First-principles data

GaAl3P3Sb in P3m1 by hybrid DFT (HSE06) => electron band mass 0.18 m_0
AlAsSiS in P3m1, no. 156, ε_biax = +1% in the (0001) plane by optB88-vdW => electron band mass 0.57 m_0
MgHgS2 in P3m1, at 2 GPa by DFT-PBEsol => electron band mass 0.12 m_0
NaAgCl₂ in R3̄m, no. 166 by DFT (r2SCAN) => electron band mass 0.38 m_0